Calculated properties

| Formula | Space group | Functional | Result |
|---|---|---|---|
| Y3IrO6 | R-3 | r²SCAN | average Bader volume of Y 12.6 Å^3; average Bader volume of Ir 14.5 Å^3; average Bader volume of O 13.8 Å^3 |
| GeNbS2 | P63/mmc | r²SCAN | average Bader volume of Ge 23.7 Å^3; average Bader volume of Nb 12.8 Å^3; average Bader volume of S 20.9 Å^3 |